Calculated properties

* hexagonal Mn$_{3}$Cu$_{3}$GeAs$_{2}$ (P-62m), double counting: fixed, kelvin: 600: PBEsol+DMFT at 600 K with a fixed double counting, paramagnetic band gap of the paramagnetic state from DMFT 0.0 eV, maximum persistent local moment μ$_{loc}$ (one Cartesian component, paramagnetic DMFT) 3.6 μ_B, largest equal-time local moment along one axis in DMFT 3.70 μ_B
* cubic Co$_{6}$NiRhH$_{2}$ (Fm-3m), double counting: fixed, kelvin: 600: PBEsol+DMFT at 600 K with a fixed double counting, paramagnetic band gap of the paramagnetic state from DMFT 0.0 eV, DMFT mass enhancement 1/Z 2.1, DMFT Sommerfeld coefficient C$_{el}$/T per formula unit 131.7 mJ/(mol K²), maximum persistent local moment μ$_{loc}$ (one Cartesian component, paramagnetic DMFT) 0.7 μ_B, largest equal-time local moment along one axis in DMFT 1.59 μ_B
* YMn₃B₂ (P6/mmm), double counting: fixed, kelvin: 600: PBEsol+DMFT at 600 K with a fixed double counting, paramagnetic band gap of the paramagnetic state from DMFT 0.0 eV, maximum persistent local moment μ$_{loc}$ (one Cartesian component, paramagnetic DMFT) 1.9 μ_B, largest equal-time local moment along one axis in DMFT 2.54 μ_B
* hexagonal LiFe$_{6}$Ge$_{6}$ (P6/mmm), double counting: fixed, kelvin: 600: PBEsol+DMFT at 600 K with a fixed double counting, paramagnetic band gap of the paramagnetic state from DMFT 0.0 eV, DMFT mass enhancement 1/Z 3.1, DMFT Sommerfeld coefficient C$_{el}$/T per formula unit 222.9 mJ/(mol K²), maximum persistent local moment μ$_{loc}$ (one Cartesian component, paramagnetic DMFT) 1.3 μ_B, largest equal-time local moment along one axis in DMFT 2.05 μ_B
* rhombohedral ZnFe$_{6}$O$_{7}$ (R-3), double counting: following, kelvin: 600: PBEsol+DMFT at 600 K, paramagnetic band gap of the paramagnetic state from DMFT 2.0 eV, maximum persistent local moment μ$_{loc}$ (one Cartesian component, paramagnetic DMFT) 3.9 μ_B, largest equal-time local moment along one axis in DMFT 3.87 μ_B
* cubic CoNi$_{3}$H (Pm-3m), double counting: fixed, kelvin: 600: PBEsol+DMFT at 600 K with a fixed double counting, paramagnetic band gap of the paramagnetic state from DMFT 0.0 eV, maximum persistent local moment μ$_{loc}$ (one Cartesian component, paramagnetic DMFT) 1.6 μ_B, largest equal-time local moment along one axis in DMFT 1.86 μ_B
* rhombohedral Co$_{2}$Rh$_{4}$GaAl (R-3m), double counting: fixed, kelvin: 600: PBEsol+DMFT at 600 K with a fixed double counting, paramagnetic band gap of the paramagnetic state from DMFT 0.0 eV, maximum persistent local moment μ$_{loc}$ (one Cartesian component, paramagnetic DMFT) 1.9 μ_B, largest equal-time local moment along one axis in DMFT 2.06 μ_B
* rhombohedral VPS$_{3}$ (R-3), double counting: following, kelvin: 600: PBEsol+DMFT at 600 K, paramagnetic band gap of the paramagnetic state from DMFT 1.5 eV, maximum persistent local moment μ$_{loc}$ (one Cartesian component, paramagnetic DMFT) 2.9 μ_B, largest equal-time local moment along one axis in DMFT 3.04 μ_B
* orthorhombic YCu$_{5}$O$_{8}$Cl (Immm), double counting: following, kelvin: 600: PBEsol+DMFT at 600 K, paramagnetic band gap of the paramagnetic state from DMFT 0.0 eV, DMFT mass enhancement 1/Z 2.6, DMFT Sommerfeld coefficient C$_{el}$/T per formula unit 37.0 mJ/(mol K²), maximum persistent local moment μ$_{loc}$ (one Cartesian component, paramagnetic DMFT) 0.5 μ_B, largest equal-time local moment along one axis in DMFT 0.89 μ_B
* Mn2CrO6 (C2/m), double counting: following, kelvin: 600: PBEsol+DMFT at 600 K, paramagnetic band gap of the paramagnetic state from DMFT 0.0 eV, maximum persistent local moment μ$_{loc}$ (one Cartesian component, paramagnetic DMFT) 2.9 μ_B, largest equal-time local moment along one axis in DMFT 3.10 μ_B
* Co2Ni2PdZn5 (P4/mmm), double counting: fixed, kelvin: 600: PBEsol+DMFT at 600 K with a fixed double counting, paramagnetic band gap of the paramagnetic state from DMFT 0.0 eV, DMFT mass enhancement 1/Z 2.0, DMFT Sommerfeld coefficient C$_{el}$/T per formula unit 36.0 mJ/(mol K²), maximum persistent local moment μ$_{loc}$ (one Cartesian component, paramagnetic DMFT) 0.7 μ_B, largest equal-time local moment along one axis in DMFT 1.45 μ_B
* CrSeBr (Pmmn), double counting: following, kelvin: 600: PBEsol+DMFT at 600 K, paramagnetic band gap of the paramagnetic state from DMFT 0.8 eV, maximum persistent local moment μ$_{loc}$ (one Cartesian component, paramagnetic DMFT) 3.2 μ_B, largest equal-time local moment along one axis in DMFT 3.41 μ_B